Calculated properties

* Ag3I6In(100) slab [C2, #5]: r2SCAN+rVV10 surface formation energy 0.19 J m-2
* GaInO4Zn(001) slab [Cmcm, #63], top layer a half layer of InO2, then ZnGaO2: r2SCAN surface formation energy 1.51 J m-2
* CsCl-type AlGd(310) slab: r2SCAN surface formation energy 1.31 J m-2
* NiSnTeO6 [P-31c], (0001) surface, ending in half a plane of Sn over 3 O: r2SCAN+U surface formation energy 1.60 J m-2